Simulation summary

With PBEsol+DMFT at 600 K, paramagnetic, we obtain for orthorhombic BaMnF4 [#36] (double counting: following, kelvin: 600) an E_g (DMFT, paramagnetic) of 6.5 eV, a maximum persistent local magnetic moment along one axis in the paramagnetic state (DMFT) of 4.9 μ_B and a largest equal-time local moment along one axis in DMFT of 4.93 μ_B.
With PBEsol+DMFT at 600 K, paramagnetic, we obtain for cubic Ra2NiRhO6 [#225] (double counting: following, kelvin: 600) an E_g (DMFT, paramagnetic) of 0.7 eV, a maximum persistent local magnetic moment along one axis in the paramagnetic state (DMFT) of 2.0 μ_B and a largest equal-time local moment along one axis in DMFT of 2.42 μ_B.
Calculations on orthorhombic Sr2FeAs2 [#72] (double counting: following, kelvin: 600) with PBEsol+DMFT at 600 K, paramagnetic yield an E_g (DMFT, paramagnetic) of 0.0 eV, a maximum persistent local magnetic moment along one axis in the paramagnetic state (DMFT) of 3.7 μ_B and a largest equal-time local moment along one axis in DMFT of 3.73 μ_B.
With PBEsol+DMFT at 600 K, paramagnetic, we obtain for tetragonal Ba2CoRuO6 [#139] (double counting: following, kelvin: 600) an E_g (DMFT, paramagnetic) of 0.6 eV, a maximum persistent local magnetic moment along one axis in the paramagnetic state (DMFT) of 3.8 μ_B and a largest equal-time local moment along one axis in DMFT of 3.79 μ_B.
With PBEsol+DMFT at 600 K, paramagnetic, we obtain for trigonal NaMnRuBr6 [#149] (double counting: following, kelvin: 600) an E_g (DMFT, paramagnetic) of 0.4 eV, a maximum persistent local magnetic moment along one axis in the paramagnetic state (DMFT) of 4.8 μ_B and a largest equal-time local moment along one axis in DMFT of 4.84 μ_B.
Calculations on cubic K3CrF6 [#225] (double counting: following, kelvin: 600) with PBEsol+DMFT at 600 K, paramagnetic yield an E_g (DMFT, paramagnetic) of 3.9 eV, a maximum persistent local magnetic moment along one axis in the paramagnetic state (DMFT) of 2.9 μ_B and a largest equal-time local moment along one axis in DMFT of 3.01 μ_B.
With PBEsol+DMFT at 600 K, paramagnetic, we obtain for MgMnS2 [R-3m] (double counting: following, kelvin: 600) an E_g (DMFT, paramagnetic) of 3.0 eV, a maximum persistent local magnetic moment along one axis in the paramagnetic state (DMFT) of 4.8 μ_B and a largest equal-time local moment along one axis in DMFT of 4.82 μ_B.
With PBEsol+DMFT at 600 K, paramagnetic, we obtain for monoclinic FeCl2 [#12] (double counting: following, kelvin: 600) an E_g (DMFT, paramagnetic) of 3.5 eV, a maximum persistent local magnetic moment along one axis in the paramagnetic state (DMFT) of 3.9 μ_B and a largest equal-time local moment along one axis in DMFT of 3.89 μ_B.
Calculations on rhombohedral YCr(BO3)2 [#148] (double counting: following, kelvin: 600) with PBEsol+DMFT at 600 K, paramagnetic yield an E_g (DMFT, paramagnetic) of 3.3 eV, a maximum persistent local magnetic moment along one axis in the paramagnetic state (DMFT) of 3.0 μ_B and a largest equal-time local moment along one axis in DMFT of 3.10 μ_B.
With PBEsol+DMFT at 600 K, paramagnetic, we obtain for MnTiI4 [P2/m] (double counting: following, kelvin: 600) an E_g (DMFT, paramagnetic) of 1.0 eV, a maximum persistent local magnetic moment along one axis in the paramagnetic state (DMFT) of 4.9 μ_B and a largest equal-time local moment along one axis in DMFT of 4.88 μ_B.
Calculations on monoclinic NaNiMnO4 [#11] (double counting: following, kelvin: 600) with PBEsol+DMFT at 600 K, paramagnetic yield an E_g (DMFT, paramagnetic) of 0.0 eV, a maximum persistent local magnetic moment along one axis in the paramagnetic state (DMFT) of 2.9 μ_B and a largest equal-time local moment along one axis in DMFT of 3.10 μ_B.
Calculations on rhombohedral MnGe(BO3)2 [#148] (double counting: following, kelvin: 600) with PBEsol+DMFT at 600 K, paramagnetic yield an E_g (DMFT, paramagnetic) of 4.5 eV, a maximum persistent local magnetic moment along one axis in the paramagnetic state (DMFT) of 4.9 μ_B and a largest equal-time local moment along one axis in DMFT of 4.89 μ_B.
Calculations on tetragonal CrNbVO6 [#102] (double counting: following, kelvin: 600) with PBEsol+DMFT at 600 K, paramagnetic yield an E_g (DMFT, paramagnetic) of 1.0 eV, a maximum persistent local magnetic moment along one axis in the paramagnetic state (DMFT) of 2.9 μ_B and a largest equal-time local moment along one axis in DMFT of 3.07 μ_B.
Calculations on rhombohedral Mg3MnO4 [#166] (double counting: following, kelvin: 600) with PBEsol+DMFT at 600 K, paramagnetic yield an E_g (DMFT, paramagnetic) of 4.8 eV, a maximum persistent local magnetic moment along one axis in the paramagnetic state (DMFT) of 4.8 μ_B and a largest equal-time local moment along one axis in DMFT of 4.86 μ_B.
With PBEsol+DMFT at 600 K, paramagnetic, we obtain for GaCrO3 [R3c] (double counting: following, kelvin: 600) an E_g (DMFT, paramagnetic) of 3.0 eV, a maximum persistent local magnetic moment along one axis in the paramagnetic state (DMFT) of 2.9 μ_B and a largest equal-time local moment along one axis in DMFT of 3.07 μ_B.
Calculations on monoclinic CoTcCl6 [#10] (double counting: following, kelvin: 600) with PBEsol+DMFT at 600 K, paramagnetic yield an E_g (DMFT, paramagnetic) of 1.7 eV and a maximum persistent local magnetic moment along one axis in the paramagnetic state (DMFT) of 2.9 μ_B.